| crystal | space group | theory | remark | result |
|---|---|---|---|---|
| triclinic Sn(PO$_4$)(OH) | P$\bar{1}$ | HSE06 hybrid DFT | - | magnetic moment 0.00 μB per formula unit |
| Ce2YSc3P6 | C2/m | r2SCAN meta-GGA | - | total magnetic moment 1.49 μB per formula unit |
| monoclinic CuCdAlTe$_3$ | Cm | r²SCAN+rVV10 | - | net moment per formula unit 0.00 μB |
| tetragonal Ti$_2$NiC$_2$ | I4/mmm | r2SCAN meta-GGA | - | net moment 0.00 μB/formula unit |
| rhombohedral GeIrSe$_3$ | R$\bar{3}$ | vdW-DF3-opt2 | - | total magnetic moment 0.00 μB per formula unit |
| rhombohedral CaHf$_4$N$_5$ | R$\bar{3}$m | r2SCAN meta-GGA | - | net magnetic moment 0.00 μB/formula unit |
| NiAs-type CrTe | P63/mmc | DFT (PBE) | - | total magnetic moment per formula unit 3.90 μ_B |
| rhombohedral Ge$_{13}$Te$_{10}$S$_3$ | R3 | r²SCAN+rVV10 | - | total magnetic moment per formula unit 0.00 μ_B |
| TaOs2 | Pnma | DFT (PBE) | - | total magnetic moment 0.00 μB/formula unit |
| CrZn2 | C2/m | r2SCAN meta-GGA | - | total magnetic moment per formula unit 0.00 μ_B |
| BaNi2Ga9 | P6/mmm | DFT (PBE) | - | total magnetic moment per formula unit 0.00 μB |
| spinel CdCr$_2$S$_4$ | Fd$\bar{3}$m | r2SCAN meta-GGA | - | magnetic moment 6.00 μB/formula unit |
| ReSeI | I-4m2 | optB86b-vdW | - | net magnetic moment 0.00 μB/formula unit |
| orthorhombic KAuSe | Cmcm | r2SCAN meta-GGA | - | magnetic moment 0.00 μB per formula unit |
| LuSbF6 | P21/m | DFT (PBE) | - | magnetic moment per formula unit 0.00 μB |
| tetragonal Pb$_2$RuZrO$_6$ | I4/m | PW91 | another spin order may be lower | magnetic moment per formula unit 1.99 μB |
| LaGdCo6B4 | P6/mmm | DFT (PBEsol) | another spin order may be lower | magnetic moment 6.99 μB per formula unit |
| In2TiNb12O33 | Cmmm | r2SCAN meta-GGA | - | net magnetic moment 0.00 μB per formula unit |
| AcTiRh | P4/nmm | r2SCAN meta-GGA | - | net moment 0.00 μB/formula unit |
| FeVF6 | R-3 | r²SCAN+U | - | magnetic moment 3.00 μB per formula unit |
| cubic CaCr$_2$O$_4$ | Fd$\bar{3}$m | r2SCAN meta-GGA | - | magnetic moment 6.00 μB per formula unit |
| tetragonal PuOBr | P4/nmm | r²SCAN+U | - | magnetic moment 5.00 μB/formula unit |
| Pd3Ge2O5 | Cmmm | r2SCAN meta-GGA | - | magnetic moment 0.00 μB/formula unit |
| BaPbO2 | C2/c | r²SCAN+rVV10 | - | total magnetic moment 0.00 μB per formula unit |
| orthorhombic Pb$_3$TiO$_6$ | Cmc2$_1$ | r²SCAN+rVV10 | - | total spin moment 0.00 μB per formula unit |
| orthorhombic InSCl | Pmmn | r²SCAN+rVV10 | - | magnetic moment 0.00 μB/formula unit |
| orthorhombic ScCrB$_4$ | Pbam | r2SCAN meta-GGA | - | net moment 0.00 μB/formula unit |
| IrCo4Rh2 | R3m | DFT (PBEsol) | another spin order may be lower | magnetic moment 7.31 μB/formula unit |
| cubic Rb$_2$CoPdF$_6$ | Fm$\bar{3}$m | r²SCAN+U | - | total magnetic moment per formula unit 5.0 μ_B |
| RbLi2MnO3 | Pmmn, orthorhombic | r2SCAN meta-GGA | another spin order may be lower | total magnetic moment 4.00 μB per formula unit |
| rhombohedral Fe$_2$Co$_3$ | R$\bar{3}$m | r2SCAN meta-GGA | - | total magnetic moment per formula unit 11.33 μB |
| rhombohedral Zn$_2$ScO$_2$N | R$\bar{3}$m | HSE06+D3 | - | total magnetic moment per formula unit 0.00 μ_B |